First-principles data

Crystal, Space group, Case, Theory, Computed Eg [eV]
RbPTeSe3, C2/m, -, r2SCAN+rVV10, 0.0
HfCoZn, Cmcm, +1.5% axial strain in the [100] direction, HSE12s+SOC, 0.0
Zn3AsON3, Cm, -, r²SCAN, 1.4
Mg2Si2Sb3P, C2, -, r²SCAN, 1.1
La2Au6Al, P-3m1, "+1.6% uniaxial strain along [0001], other dimensions held", PBEsol, 0.0
In3SnGe2Sb3, R3, -, LDA, 0.0
Zr3RuCd2, P4/mmm, -, HSE06, 0.0
PtHg2, P4/mmm, -, r²SCAN, 0.0
CsKRhF6, P3m1, +4.5% shear strain between [0001] and [1-100], r²SCAN, 0.4
CsNaSiS3, P-1, -, HSE06, 4.2
B4PAsSb2, Pmm2, -, r2SCAN+D3(BJ), 0.4
Tl2Ga2S3Se, R3m, -, HSE06+D3(BJ), 0.8
Sc8Pt4Cu2ZnCd, P2/m, "-2.4% equibiaxial strain in (001), other strain components zero", optPBE-vdW, 0.0
Nb2WTiSi4, Pmm2, -, HSE12, 0.0
HgPuCl6, C2/m, -, r2SCAN+rVV10, 1.1
RbNbF5, C2/c, -, HSE06, 2.3